{"formula": "ZnNi4O6", "sg": "Cmcm, no. 63", "xc": "r²SCAN+U", "mean Zn Bader volume [Å^3]": 8.8, "mean Ni Bader volume [Å^3]": 8.0, "mean O Bader volume [Å^3]": 10.2}